Calculated properties

We ran r2SCAN on a neutral S-site vacancy (V_S) in Ga2CoS4 [I-4, tetragonal] (S-rich chemical potentials) and found that its unrelaxed formation energy is 3.77 eV and its change of net moment is 0.0 μB.
We ran r2SCAN on a neutral Pt vacancy in L12 Ni3Pt [Pm-3m] (Pt-rich) and found that its unrelaxed formation energy is 2.20 eV and its change of net moment is -1.2 μB.
We ran r2SCAN on a neutral Mo-site vacancy (V_Mo) in MoYC2 [Pnma, orthorhombic] (Mo-rich chemical potentials) and found that its unrelaxed formation energy is 6.72 eV and its change of net moment is 0.0 μB.
When a neutral O-site vacancy (V_O) in delafossite InAgO2 (O-rich chemical potentials) is calculated with r2SCAN, the unrelaxed formation energy is 3.79 eV and the change of net moment is 0.0 μB.
We ran r2SCAN on a neutral Mn vacancy in ScMn6Sn6 [P6/mmm] (Mn-rich) and found that its unrelaxed formation energy is 0.80 eV and its change of net moment is 2.8 μB.
When a neutral Cu-site vacancy (V_Cu) in lautite (CuAsS) (Cu-rich chemical potentials) is calculated with r2SCAN, the unrelaxed formation energy is 0.49 eV and the change of net moment is 0.0 μB.
We ran r2SCAN on a neutral S-site vacancy (V_S) in CuAg2PS4 [I-4, tetragonal] (S-rich chemical potentials) and found that its unrelaxed formation energy is 2.34 eV and its change of net moment is 0.0 μB.
We ran r2SCAN on a neutral Sc-site vacancy (V_Sc) in spinel Sc2MnSe4 (Sc-rich chemical potentials) and found that its unrelaxed formation energy is 8.03 eV.
When a neutral B-site vacancy (V_B) in AlB2-type YB2 [P6/mmm, hexagonal] (B-rich chemical potentials) is calculated with r2SCAN, the unrelaxed formation energy is 3.72 eV.
We ran r2SCAN on a neutral B vacancy in Mg2Rh5AlB2 [P4/mbm] (B-rich) and found that its unrelaxed formation energy is 2.05 eV and its change of net moment is 0.0 μB.
We ran r2SCAN on a neutral Se-site vacancy (V_Se) in wurtzite-stannite MgCu2SiSe4 (2a site (0, 0.7, 0.34), Se-rich conditions) and found that its unrelaxed formation energy is 3.81 eV and its change of net moment is 0.0 μB.
We ran r2SCAN on a neutral Rh-site vacancy (V_Rh) in B2 ZnRh (Rh-rich chemical potentials) and found that its unrelaxed formation energy is 1.25 eV and its change of net moment is 0.0 μB.
We ran r2SCAN on a neutral O-site vacancy (V_O) in W2Ag2O7 [P-1, triclinic] (2i site at (0.34, 0.23, 0.51), O-rich conditions) and found that its unrelaxed formation energy is 5.35 eV and its change of net moment is 0.0 μB.
We ran r2SCAN on a neutral O-site vacancy (V_O) in Ta7LuO19 [P-6c2, hexagonal] (Wyckoff site 4h, x = 1/3, y = 2/3, z = 0.17, O-rich growth) and found that its unrelaxed formation energy is 5.53 eV and its change of net moment is 0.0 μB.
When a neutral Br vacancy in zero-dimensional perovskite Cs4PbBr6 [R-3c] (Br-rich) is calculated with r2SCAN+rVV10, the unrelaxed formation energy is 3.61 eV and the change of net moment is 1 μB.
We ran r2SCAN+rVV10 on a neutral In-site vacancy (V_In) in ordered In0.75Ga0.25Sb [P-43m, cubic] (In-rich chemical potentials) and found that its unrelaxed formation energy is 3.08 eV.
When a neutral Ni-site vacancy (V_Ni) in Ni2Sc3Si3 [Cmcm, orthorhombic] (Ni-rich chemical potentials) is calculated with r2SCAN, the unrelaxed formation energy is 2.32 eV and the change of net moment is 0.0 μB.
When a neutral P-site vacancy (V_P) in InCdPS [R3m, rhombohedral] (P-rich chemical potentials) is calculated with r2SCAN+rVV10, the unrelaxed formation energy is 3.28 eV and the change of net moment is 1 μB.
We ran r2SCAN+rVV10 on a neutral Se-site vacancy (V_Se) in ordered Mg0.5Zn0.5Se [R3m, rhombohedral] (3a site (0, 0, 0.62), Se-rich conditions) and found that its unrelaxed formation energy is 4.69 eV and its change of net moment is 0.0 μB.
We ran r2SCAN on a neutral Pt vacancy in Mg2Pt5Ga [Pbam] (site 2b at 0 0 0.5, Pt-rich) and found that its unrelaxed formation energy is 1.59 eV and its change of net moment is 0.0 μB.
We ran r2SCAN+U on a neutral Ni-site vacancy (V_Ni) in Ni3O8 [R-3, rhombohedral] (Ni-rich chemical potentials) and found that its unrelaxed formation energy is 3.33 eV and its change of net moment is 3.2 μB.
We ran r2SCAN on a neutral Pd-site vacancy (V_Pd) in Cu4Pd [P4_2/m, tetragonal] (Pd-rich chemical potentials) and found that its unrelaxed formation energy is 1.79 eV and its change of net moment is 0.0 μB.
When a neutral O-site vacancy (V_O) in Nb4CaO11 [P6_322, hexagonal] (Wyckoff 4f, x = 1/3, y = 2/3, z = 0.03, oxygen-rich growth) is calculated with r2SCAN, the unrelaxed formation energy is 5.20 eV and the change of net moment is 0.0 μB.
We ran r2SCAN on a neutral W vacancy in V2WO8 [Cm] (W-rich) and found that its unrelaxed formation energy is 18.69 eV.